DFT results

r2SCAN predicts that Sr2Zn5Ge in Cmcm has a worst-axis resistivity scaling figure of merit ρ_0 × λ of 27.7 ×10⁻¹⁶ Ω m² and a spin polarization P of the electric current of 3 %.
r2SCAN predicts that Zr2V4Al3N3 in C2/c has a worst-axis resistivity scaling figure of merit ρ_0 × λ of 61.4 ×10⁻¹⁶ Ω m².
r2SCAN predicts that La2PtGe2 in C2/m has a worst-axis resistivity scaling figure of merit ρ_0 × λ of 102 ×10⁻¹⁶ Ω m².
r2SCAN predicts that YAgAu2 in Pmmn has a worst-axis resistivity scaling figure of merit ρ_0 × λ of 18.4 ×10⁻¹⁶ Ω m².
r2SCAN predicts that SrLa4Pd4 in I4/m has a worst-axis resistivity scaling figure of merit ρ_0 × λ of 34.9 ×10⁻¹⁶ Ω m².
r2SCAN gives Sc5MgZr2 in P-1 a worst-axis resistivity scaling figure of merit ρ_0 × λ of 63.3 ×10⁻¹⁶ Ω m².
r2SCAN gives HfZnAl in Imma a worst-axis resistivity scaling figure of merit ρ_0 × λ of 21.7 ×10⁻¹⁶ Ω m².
r²SCAN+U gives BaCeTi2O5 in P4/mmm a worst-axis resistivity scaling figure of merit ρ_0 × λ of 88.8 ×10⁻¹⁶ Ω m².
r2SCAN gives Mn2Rh9Pd in P4/mmm a worst-axis resistivity scaling figure of merit ρ_0 × λ of 15.0 ×10⁻¹⁶ Ω m².
r2SCAN gives SrCu2Zn3 in Cmcm a worst-axis resistivity scaling figure of merit ρ_0 × λ of 18.8 ×10⁻¹⁶ Ω m².
r2SCAN gives Y4Rh3Si in Pmm2 a worst-axis resistivity scaling figure of merit ρ_0 × λ of 81.1 ×10⁻¹⁶ Ω m².
r2SCAN predicts that Sc2Ni3IrGe4 in P-4m2 has a worst-axis resistivity scaling figure of merit ρ_0 × λ of 14.7 ×10⁻¹⁶ Ω m².
r2SCAN gives Ba7Pd5 in C2/m a worst-axis resistivity scaling figure of merit ρ_0 × λ of 51.3 ×10⁻¹⁶ Ω m².
r2SCAN predicts that FeNiP in P4/nmm has a worst-axis resistivity scaling figure of merit ρ_0 × λ of 35.9 ×10⁻¹⁶ Ω m².
r2SCAN predicts that VNi in Pmma has a worst-axis resistivity scaling figure of merit ρ_0 × λ of 14.1 ×10⁻¹⁶ Ω m².
r2SCAN predicts that PdAgZn4 in C2/m has a worst-axis resistivity scaling figure of merit ρ_0 × λ of 12.1 ×10⁻¹⁶ Ω m².
r2SCAN predicts that TaRu3P2 in Pmc21 has a worst-axis resistivity scaling figure of merit ρ_0 × λ of 61.8 ×10⁻¹⁶ Ω m².
r2SCAN predicts that Eu4N2HBr in R-3m has a worst-axis resistivity scaling figure of merit ρ_0 × λ of 196 ×10⁻¹⁶ Ω m² and a spin polarization P of the electric current of 100 %.
r2SCAN gives Hf2AuAl2 in P4/mbm a worst-axis resistivity scaling figure of merit ρ_0 × λ of 65.6 ×10⁻¹⁶ Ω m².
r²SCAN+rVV10 gives La6Ge2SbTe3 in C2/m a worst-axis resistivity scaling figure of merit ρ_0 × λ of 60.2 ×10⁻¹⁶ Ω m².
r²SCAN+rVV10 gives Ba3CuAg in C2/m a worst-axis resistivity scaling figure of merit ρ_0 × λ of 64.1 ×10⁻¹⁶ Ω m² and a spin polarization P of the electric current of 6 %.
r2SCAN gives Hf4GeC3 in P63/mmc a worst-axis resistivity scaling figure of merit ρ_0 × λ of 19.4 ×10⁻¹⁶ Ω m².
r²SCAN+rVV10 gives La5Ge2Sb2 in Cmce a worst-axis resistivity scaling figure of merit ρ_0 × λ of 48.1 ×10⁻¹⁶ Ω m² and a spin polarization P of the electric current of 41 %.
r2SCAN gives ErNiSn in Pnma a worst-axis resistivity scaling figure of merit ρ_0 × λ of 24.9 ×10⁻¹⁶ Ω m².